{"compound": "Sb50S28Te22 glass", "method": "r2SCAN with HSE06's shift", "remark": "a learned potential made the glass; this method failed a lab check: Tauc gap, between like materials", "calculated Tauc gap [eV]": 0.791}
{"compound": "SiO2-GeO2 glass (molar ratio 92:8)", "method": "r2SCAN with HSE06's shift", "remark": "a learned potential made the glass", "calculated Tauc gap [eV]": 6.69, "refractive index at 633 nm": 1.478}
{"compound": "Se68Ge16Sb16 glass", "method": "r2SCAN with HSE06's shift", "remark": "a learned potential made the glass; this method failed a lab check: Tauc gap, between like materials", "calculated Tauc gap [eV]": 1.606}
{"compound": "B2O3-Al2O3-ZnO glass (molar ratio 47.3:31.2:21.4)", "method": "r2SCAN with HSE06's shift", "remark": "a learned potential made the glass", "calculated Tauc gap [eV]": 6.146, "refractive index at 633 nm": 1.598}